Simulation summary

Cu (Fm-3m), +1.5% biaxial strain in the (110) plane, other dimensions held by r2SCAN → intrinsic resistivity at 300 K 1.8 micro-ohm cm; vs experimental value: unstrained Cu (fcc, Fm-3m): resistivity 1.7 μΩ cm (bulk)
AlMo$_{2}$NbC$_{2}$ (P6$_{3}$/mmc) by PBEsol → intrinsic resistivity at 300 K 36.5 micro-ohm cm
Pt$_{3}$Ba (R-3m) by r2SCAN → intrinsic resistivity at 300 K 13.0 micro-ohm cm
SnZrScN (P-3m1), in the unit cell of ScTiSnN by PBEsol → intrinsic resistivity at 300 K 14.1 micro-ohm cm
Zr2AuAg (I4/mmm), on the lattice of Zr2AuZn by PBEsol → intrinsic resistivity at 300 K 18.7 micro-ohm cm
NbWMo2 (F-43m) by r2SCAN → intrinsic resistivity at 300 K 5.8 micro-ohm cm
Ir$_{2}$RhMg (Imm2) by r2SCAN → intrinsic resistivity at 300 K 11.0 micro-ohm cm
Co$_{4}$Fe$_{3}$Ge$_{2}$ (P-3m1) by PBEsol → intrinsic resistivity at 300 K 9.0 micro-ohm cm